DFT (r2SCAN) gives calcium gallium nitride (Ca₃Ga₃N₅) (#2) a volume of the conventional unit cell (22 atoms) of 303.4 Å³ and a volume per atom of 13.79 Å³.

DFT (PBEsol) gives intermetallic SrMgAu₂Zn (#5) a volume of the conventional unit cell of 215.8 Å³ and a number of atoms in the cell of 10.

DFT (LDA) predicts that CsKH₂I₄ (#97) has a volume of the conventional unit cell (16 atoms) of 555.3 Å³.

r2SCAN+U gives Li₃MnV(P₂O₇)₂ (#1) a volume of the conventional unit cell (23 atoms) of 271.4 Å³ and a volume per atom of 11.80 Å³.

DFT (r2SCAN) predicts that NiCu2Be2 (P4/mbm) has a volume of the conventional unit cell of 97.20 Å³ and a number of formula units Z of 2.

vdW-DF2 predicts that Po₃TeSe₈ (#10) has a volume of the conventional unit cell of 396.6 Å³, a number of atoms in the cell of 12 and a volume per atom of 33.05 Å³.

DFT (PBE) gives SrHfSe₃ (strontium hafnium selenide) (#221) a volume of the conventional unit cell (Z = 1) of 142.2 Å³ and a volume per atom of 28.44 Å³.

DFT (r2SCAN) gives calcium copper oxide (CaCuO₂) (#123) a volume of the conventional unit cell of 46.49 Å³ and a number of atoms in the cell of 4.

DFT (PBE) predicts that half-Heusler TiCoSb (F-43m) has a volume of the conventional unit cell (Z = 4) of 204.6 Å³.

DFT (r2SCAN) gives calcium magnesium oxide (Ca₂MgO₃) (#71) a volume of the conventional unit cell (12 atoms) of 148.2 Å³.

PET-OMat-S (machine-learned potential) gives tantalum molybdenum carbide (TaMoC₂) (#123) a volume of the conventional unit cell of 43.35 Å³ and a number of formula units Z of 1.

DFT (PBEsol) predicts that W₂TeReO₁₂ (#47) has a volume of the conventional unit cell of 220.8 Å³ and a number of atoms in the cell of 16.

r2SCAN+rVV10 predicts that BiMnO₂F (#8) has a volume of the conventional unit cell (20 atoms) of 296.4 Å³.

DFT (PBEsol) gives Zn₄SnGeSi₂As₈ (#1) a volume of the conventional unit cell of 363.4 Å³, a number of formula units Z of 1 and a volume per atom of 22.71 Å³.

DFT (r2SCAN) predicts that tantalum hafnium oxide (Ta₃HfO₈) (#47) has a volume of the conventional unit cell (12 atoms) of 124.3 Å³.

DFT (LDA) gives zinc-blende GaP (F-43m) a volume of the conventional unit cell (8 atoms) of 156.7 Å³.

DFT (PBEsol) gives CdZn4S5 (P3m1) a volume of the conventional unit cell (20 atoms) of 405.5 Å³.

PBE+D3 predicts that LiH (Fm-3m) has a volume of the conventional unit cell of 59.91 Å³, a number of formula units Z of 4 and a volume per atom of 7.489 Å³.

DFT (PBEsol) gives lithium chromium titanium nitride (LiCrTi₂N₄) (#74) a volume of the conventional unit cell of 281.3 Å³ and a number of formula units Z of 4.

hybrid DFT (HSE06) gives MgZnSnIrSbO₈ (#3) a volume of the conventional unit cell of 309.1 Å³, a number of formula units Z of 2 and a volume per atom of 11.89 Å³.

DFT (PBEsol) gives TiPdSi (F-43m) a volume of the conventional unit cell of 196.2 Å³ and a number of formula units Z of 4.

SevenNet-0 (machine-learned potential) gives In₂S₃ (indium sulphide) (#8) a volume of the conventional unit cell of 627.1 Å³ and a number of atoms in the cell of 20.

r2SCAN-L predicts that hcp Li (P63/mmc) has a volume of the conventional unit cell (2 atoms) of 39.58 Å³.

DFT (r2SCAN) gives BaYZr₂O₅N (#1) a volume of the conventional unit cell (10 atoms) of 142.8 Å³.

SevenNet-l3i5 (machine-learned potential) gives scandium niobium oxide (ScNb₂O₆) (#14) a volume of the conventional unit cell of 220.9 Å³ and a number of atoms in the cell of 18.

hybrid DFT (HSE06) predicts that zircon-type calcium chromate has a volume of the conventional unit cell (Z = 4) of 329.5 Å³.

MACE-MPA-0 (machine-learned potential) gives barium strontium aluminum oxide (BaSrAl₄O₈) (#162) a volume of the conventional unit cell (14 atoms) of 196.8 Å³.

DFT (PBEsol) gives CsCdClBr2 (P21/m) a volume of the conventional unit cell (10 atoms) of 335.8 Å³.

r2SCAN+D4 predicts that Hg₇Ge₅F₁₈ (#150) has a volume of the conventional unit cell of 506.4 Å³ and a number of formula units Z of 1.

PET-OMat-S (machine-learned potential) gives Rb₄CuSbBr₃ (#187) a volume of the conventional unit cell (Z = 1) of 428.7 Å³.

DFT (LDA) predicts that Mg₂CdC₃N₆ (#12) has a volume of the conventional unit cell of 266.9 Å³, a number of atoms in the cell of 24 and a volume per atom of 11.12 Å³.

DFT (PBEsol) gives magnesium zinc germanide (Mg₇ZnGe₄) (#215) a volume of the conventional unit cell of 251.0 Å³ and a number of atoms in the cell of 12.